DFT results

According to r²SCAN+rVV10, Ba2OSe (Pmmn) has a shear elastic modulus of 17 GPa and an elastic modulus (E) of 45 GPa.
According to r2SCAN, monoclinic NaCaMgAlSi₄O₁₂ (C2, No. 5) has a shear elastic modulus of 81 GPa and an elastic modulus (E) of 201 GPa.
According to r²SCAN+U, YCoB5O10 (P21/c) has a shear elastic modulus of 67.3 GPa, an elastic modulus (E) of 178 GPa, a Poisson's coefficient ν of 0.32, a volumetric mass density of 3.96 g/cc, a bulk modulus of 159 GPa and a universal anisotropic index of 0.75.
According to r²SCAN+rVV10, B2 PbTe has a shear elastic modulus of 12.8 GPa, an elastic modulus (E) of 35.3 GPa, a Poisson's coefficient ν of 0.37, a volumetric mass density of 8.95 g/cc, a bulk modulus of 46.5 GPa and a universal anisotropic index of 0.09. As measured, it has a bulk modulus of 38.1 GPa (8-coordinate, high-pressure phase). As measured, PbTe (Fm-3m) has a Poisson's ratio of 0.28 (300 K, from measured sound speeds, ultrasonic pulse-echo). As measured, PbTe (cubic, Fm-3m) has a Young's modulus of 56 GPa (polycrystal, 293 K, isotropic average from single-crystal data) and a density of 8242 kg/m³, or 8.242 g/cm³ (300 K). As measured, PbTe (rock salt, Fm-3m) has a shear modulus of 21.1 GPa (ultrasonic sound velocity).
According to r2SCAN, tetragonal Ca₂Cu₂Ag intermetallic (P4/mbm, No. 127) has a shear elastic modulus of 17.5 GPa, an elastic modulus (E) of 47.0 GPa, a Poisson's coefficient ν of 0.34, a volumetric mass density of 4.89 g/cc, a bulk modulus of 49.1 GPa and a universal anisotropic index of 1.4.
According to PBEsol, tetragonal yttrium scandium nitride (YSc₄N₄) (I4/m, No. 87) has a shear elastic modulus of 118 GPa and an elastic modulus (E) of 285 GPa.
At the r²SCAN+rVV10 level, monoclinic Sr₃AsP (P2₁/c, No. 14) shows a shear elastic modulus of 21.4 GPa, an elastic modulus (E) of 53.9 GPa, a Poisson's coefficient ν of 0.26, a volumetric mass density of 3.89 g/cc, a bulk modulus of 36.7 GPa and a universal anisotropic index of 0.28.
At the r²SCAN+rVV10 level, SiNF (P63mc) shows a shear elastic modulus of 48 GPa and an elastic modulus (E) of 120 GPa.